Computed values

Interstitial Te in defect chalcopyrite CdAl2Te4 (I-4) was studied in DFT-HSE06 (remark: further charges may be stable), where its ε(+2/0) − E$_{v}$ equals 0.66 eV, its E$_{c}$ − ε(+2/0) equals 1.91 eV, its ε(0/−2) − E$_{v}$ equals 2.22 eV and its E$_{c}$ − ε(0/−2) equals 0.36 eV.
Within r2SCAN+rVV10 with HSE06 band edges, Te vacancy in SnSb2Te4 (R-3m) (site 6c at 0 0 0.13) (remark: further charges may be stable) is found to have an ε(+2/0) − E$_{v}$ of 0.23 eV and an E$_{c}$ − ε(+2/0) of 0.23 eV.
Within DFT-HSE06, $\mathrm{Li_{Mg}}$ in ordered Mg$_{0.25}$Cd$_{0.75}$S (P-43m) is found to have an ε(+1/−1) − E$_{v}$ of 0.59 eV and an E$_{c}$ − ε(+1/−1) of 2.10 eV.
Within r2SCAN+rVV10 with HSE06 band edges, $\mathrm{Se_{i}}$ in ordered GeTe$_{0.5}$Se$_{0.5}$ (R3m) (remark: further charges may be stable) is found to have an ε(0/−1) − E$_{v}$ of 0.01 eV, an E$_{c}$ − ε(0/−1) of 0.44 eV, an ε(−1/−2) − E$_{v}$ of 0.04 eV and an E$_{c}$ − ε(−1/−2) of 0.41 eV.
Within DFT-HSE06, C on O's site in Cd2(SO4)(OH)2 (C2/c) (site 8f at 0.11 0.42 0.41) is found to have an ε(+2/+1) − E$_{v}$ of 2.36 eV, an E$_{c}$ − ε(+2/+1) of 2.21 eV, an ε(−1/−2) − E$_{v}$ of 4.07 eV and an E$_{c}$ − ε(−1/−2) of 0.50 eV.
Within DFT-HSE06, As on Se's site in OsSbSe (P21/c) (remark: further charges may be stable) is found to have an ε(0/−1) − E$_{v}$ of 0.28 eV and an E$_{c}$ − ε(0/−1) of 1.51 eV.
$\mathrm{F_{O}}$ in C$_{2}$H$_{10}$As$_{2}$N$_{2}$O$_{4}$ (C2/c) (on the 8f position with (x, y, z) = (0.16, 0.5, 0.52)) was studied in r2SCAN+rVV10 with HSE06 band edges, where its ε(+1/0) − E$_{v}$ equals 2.39 eV, its E$_{c}$ − ε(+1/0) equals 2.38 eV, its ε(0/−1) − E$_{v}$ equals 3.40 eV and its E$_{c}$ − ε(0/−1) equals 1.37 eV.
Within DFT-HSE06, interstitial Zn in Mg5ZnO6 (C2/m) (remark: further charges may be stable) is found to have an ε(+2/+1) − E$_{v}$ of 3.86 eV, an E$_{c}$ − ε(+2/+1) of 1.64 eV, an ε(+1/0) − E$_{v}$ of 4.52 eV and an E$_{c}$ − ε(+1/0) of 0.98 eV.